Calculated properties

AgMnF4 (P21/c) was studied in r²SCAN+U, where its specific heat at constant volume at 298 K equals 0.541 J g⁻¹ K⁻¹. LaZn2Sb2 (P-3m1) was studied in r²SCAN+rVV10, where its ε_1 at 633 nm equals 6.8 and its imaginary part of the relative permittivity at 633 nm equals 16.